r2SCAN predicts that NiGaCr4S8 [F-43m] (T/K = 600) has a frequency at 50% cumulative lattice thermal conductivity for 100 nm grains of 82 cm-1 and a frequency at 90% cumulative lattice thermal conductivity for 100 nm grains of 173 cm-1.

r2SCAN gives Na4GeO4 [P-1] (at 300 K) a frequency at 50% cumulative lattice thermal conductivity for 100 nm grains of 75 cm-1 and a frequency at 90% cumulative lattice thermal conductivity for 100 nm grains of 193 cm-1.

r²SCAN+U gives FeTa2O6 [P42/mnm] (at 600 K) a frequency at 50% cumulative lattice thermal conductivity for 100 nm grains of 86 cm-1 and a frequency at 90% cumulative lattice thermal conductivity for 100 nm grains of 319 cm-1.

r²SCAN+rVV10 gives InSbSe4 [P2/m] (T/K = 300) a frequency at 50% cumulative lattice thermal conductivity for 100 nm grains of 57 cm-1 and a frequency at 90% cumulative lattice thermal conductivity for 100 nm grains of 111 cm-1.

r²SCAN+rVV10 predicts that Zr2TiS6 [C2/m] (T/K = 300) has a frequency at 50% cumulative lattice thermal conductivity for 100 nm grains of 54 cm-1 and a frequency at 90% cumulative lattice thermal conductivity for 100 nm grains of 155 cm-1.

r2SCAN gives K2Ti4O9 [C2/m] (T/K = 300) a frequency at 50% cumulative lattice thermal conductivity for 100 nm grains of 100 cm-1 and a frequency at 90% cumulative lattice thermal conductivity for 100 nm grains of 413 cm-1.

r2SCAN gives GdNbO4 [P2/c] (T/K = 600) a frequency at 50% cumulative lattice thermal conductivity for 100 nm grains of 85 cm-1 and a frequency at 90% cumulative lattice thermal conductivity for 100 nm grains of 435 cm-1.

r2SCAN gives Ca5P8 [C2/m] (at 600 K) a frequency at 50% cumulative lattice thermal conductivity for 100 nm grains of 85 cm-1 and a frequency at 90% cumulative lattice thermal conductivity for 100 nm grains of 198 cm-1.

r2SCAN gives SrInF5 [C2/c] (at 300 K) a frequency at 50% cumulative lattice thermal conductivity for 100 nm grains of 69 cm-1 and a frequency at 90% cumulative lattice thermal conductivity for 100 nm grains of 237 cm-1.

r²SCAN+rVV10 gives AgGaSe2 [P-4m2] (T/K = 300) a frequency at 50% cumulative lattice thermal conductivity for 100 nm grains of 61 cm-1 and a frequency at 90% cumulative lattice thermal conductivity for 100 nm grains of 141 cm-1.

r2SCAN gives Zr2Pd2InBi [I-42d] (T/K = 600) a frequency at 50% cumulative lattice thermal conductivity for 100 nm grains of 54 cm-1 and a frequency at 90% cumulative lattice thermal conductivity for 100 nm grains of 136 cm-1.

r2SCAN predicts that LiBa2Fe2N3 [C2/c] (T/K = 300) has a frequency at 50% cumulative lattice thermal conductivity for 100 nm grains of 57 cm-1 and a frequency at 90% cumulative lattice thermal conductivity for 100 nm grains of 169 cm-1.

r2SCAN predicts that Sn2OF5 [C2/m] (T/K = 300) has a frequency at 50% cumulative lattice thermal conductivity for 100 nm grains of 55 cm-1 and a frequency at 90% cumulative lattice thermal conductivity for 100 nm grains of 284 cm-1.

r2SCAN gives LaAs2P3 [P21/m] (T/K = 600) a frequency at 50% cumulative lattice thermal conductivity for 100 nm grains of 64 cm-1 and a frequency at 90% cumulative lattice thermal conductivity for 100 nm grains of 210 cm-1.

r2SCAN gives BaGeTeO6 [P-31c] (T/K = 300) a frequency at 50% cumulative lattice thermal conductivity for 100 nm grains of 85 cm-1 and a frequency at 90% cumulative lattice thermal conductivity for 100 nm grains of 297 cm-1.

r²SCAN+rVV10 predicts that Sr2ZnSbP [P21/m] (at 300 K) has a frequency at 50% cumulative lattice thermal conductivity for 100 nm grains of 55 cm-1 and a frequency at 90% cumulative lattice thermal conductivity for 100 nm grains of 114 cm-1.